DFT results

At the r2SCAN level, Pt7Pd2 (space group P-62m) shows a volume of the conventional unit cell of 138.2 Å³ and a number of atoms in the cell of 9.

At the r2SCAN level, ZrInSe (space group P4/nmm) shows a volume of the conventional unit cell of 131.2 Å³ and a number of formula units Z of 2.

According to HSE06, RuPt (space group P4/mmm) has a volume of the conventional unit cell of 28.25 Å³ and a number of formula units Z of 1.

According to r2SCAN, NaCl-type tin monoselenide has a volume of the conventional unit cell (8 atoms) of 218.4 Å³ and a volume per atom of 27.30 Å³.

According to LDA, Ca2AuSb (space group Fm-3m) has a volume of the conventional unit cell of 388.6 Å³ and a number of formula units Z of 4.

According to HISS, Mg5S4Se (space group I4/mmm) has a volume of the conventional unit cell of 360.8 Å³ and a number of formula units Z of 2.

At the PBEsol level, NpOs2Si2 (space group I4/mmm) shows a volume of the conventional unit cell of 162.4 Å³, a number of formula units Z of 2 and a volume per atom of 16.24 Å³.

At the PBE level, BaCaTi2O6 (space group Pmm2) shows a volume of the conventional unit cell of 129.7 Å³ and a number of atoms in the cell of 10.

According to PET-MAD-S 1.6 (machine-learned potential), AgCuAl2 (space group R3m) has a volume of the conventional unit cell (hexagonal axes) of 181.3 Å³, a number of atoms in the cell of 12 and a volume per atom of 15.11 Å³.

According to r2SCAN, La8Co3Ni2 (space group C2/m) has a volume of the conventional unit cell of 742.6 Å³ and a number of atoms in the cell of 26.

According to r2SCAN, BaSn2Bi (space group Cmcm) has a volume of the conventional unit cell of 542.6 Å³ and a number of formula units Z of 4.

At the r2SCAN level, BaPbMo2O8 (space group I-4) shows a volume of the conventional unit cell of 380.2 Å³ and a number of formula units Z of 2.

At the r2SCAN level, Ag2Mg2F7 (space group Fd-3m) shows a volume of the conventional unit cell of 1082 Å³ and a number of atoms in the cell of 88.

According to r2SCAN+rVV10, Ba3SiS (space group Pnma) has a volume of the conventional unit cell (20 atoms) of 776.2 Å³.

At the r2SCAN level, SrMnSiO5 (space group C2/c) shows a volume of the conventional unit cell of 367.4 Å³ and a number of atoms in the cell of 32.

At the PET-OMAD-S (machine-learned potential) level, HfV3Ga2C2 (space group P3m1) shows a volume of the conventional unit cell (Z = 1) of 100.8 Å³.